GGA-PBE run on B6Sb (Pm-3m) finished: ρ_calc = 4.18 g/cm³, E_compound − E_competing phases = 413 meV per atom, cohesive energy (E_coh) = 5.33 eV/atom, density of states at the Fermi level = 0.29 per eV per atom